MACE-MPA-0 (machine-learned potential) predicts that CeYCu$_4$In$_2$ (No. 123) has a cell volume of 153.0 Å³ and a number of formula units Z of 1.
PBEsol predicts that Pt$_3$Ge (No. 194) has a unit cell volume of 120.1 Å³, a number of formula units Z of 2 and a volume per atom of 15.02 Å³.
r²SCAN gives BaLuTe2Cl (P4/mmm) a unit cell volume (5 atoms) of 176.2 Å³.
LDA predicts that Zn$_2$ScSn (No. 123) has a cell volume V of 68.78 Å³ and a number of formula units Z of 1.
r2SCAN+rVV10 predicts that Zn$_3$Bi (No. 63) has a volume of the unit cell (16 atoms) of 326.9 Å³ and a volume per atom of 20.43 Å³.
r2SCAN+D4 gives IrO2F3 (C2/m) a unit cell volume of 332.6 Å³, a number of formula units Z of 4 and a volume per atom of 13.86 Å³.
PBEsol predicts that Ni$_2$PF (No. 156) has a unit cell volume of 47.33 Å³ and a number of formula units Z of 1.
r²SCAN gives Sr$_2$BiPuO$_6$ (No. 12) a unit cell volume of 318.2 Å³, a number of atoms in the cell of 20 and a volume per atom of 15.91 Å³.
PBEsol gives LiRhS$_2$ (No. 164) a unit-cell volume (4 atoms) of 61.88 Å³.
r²SCAN predicts that α-MnAs has a cell volume of 69.44 Å³, a number of atoms in the cell of 4 and a volume per atom of 17.36 Å³.
r²SCAN gives Ca$_6$CuPtAu (No. 149) a unit cell volume (Z = 1) of 295.3 Å³.
r2SCAN+U+rVV10 gives V3TeCl7 (P3m1) a unit-cell volume (11 atoms) of 268.5 Å³.